First-principles data

| Formula | Functional | Remark | Result |
|---|---|---|---|
| monolayer HfS2 on Sb(0001) | r²SCAN+rVV10 | - | unrelaxed work of separation W_sep 0.247 J/m^2; equilibrium interlayer distance deq 3.31 angstrom; contact work function 4.42 eV; VL shift on addition of the two-dimensional layer 0.676 eV |
| 1L platinum ditelluride/gold(111) | r²SCAN+rVV10 | - | unrelaxed work of separation W_sep 0.965 J/m^2; equilibrium interlayer distance deq 2.67 angstrom; contact work function 5.20 eV; VL shift on addition of the two-dimensional layer -0.665 eV |
| 1L molybdenum ditelluride/aluminum(111) | r²SCAN+rVV10 | - | unrelaxed work of separation W_sep 0.424 J/m^2; equilibrium interlayer distance deq 3.26 angstrom; contact work function 4.04 eV |
| 1L bismuth selenide/vanadium disulfide | r²SCAN+rVV10 | - | unrelaxed work of separation W_sep 0.273 J/m^2; equilibrium interlayer distance deq 3.24 angstrom; contact work function 5.66 eV |
| monolayer Sb2Te3 on Re(0001) | r²SCAN+rVV10 | - | unrelaxed work of separation W_sep 1.74 J/m^2; equilibrium interlayer distance deq 2.44 angstrom; contact work function 4.98 eV; VL shift on addition of the two-dimensional layer -0.665 eV |
| 1L tungsten disulfide/titanium nitride (100) | r²SCAN+rVV10 | - | unrelaxed work of separation W_sep 0.620 J/m^2; equilibrium interlayer distance deq 2.99 angstrom; contact work function 2.89 eV; VL shift on addition of the two-dimensional layer 1.09 eV |
| 1L bismuth oxybromide/titanium(0001) | r²SCAN+rVV10 | the sheet didn't stay whole | unrelaxed work of separation W_sep 3.74 J/m^2; equilibrium interlayer distance deq 2.05 angstrom; contact work function 4.76 eV; VL shift on addition of the two-dimensional layer 0.266 eV |
| 1L phosphorene/magnesium(0001) | r²SCAN+rVV10 | - | unrelaxed work of separation W_sep 0.768 J/m^2; equilibrium interlayer distance deq 2.644 angstrom; contact work function 3.841 eV; VL shift on addition of the two-dimensional layer 0.653 eV |
| 1L MoSSe (S side down)/indium(101) | r²SCAN+rVV10 | - | unrelaxed work of separation W_sep 0.516 J/m^2; equilibrium interlayer distance deq 3.01 angstrom; contact work function 3.88 eV |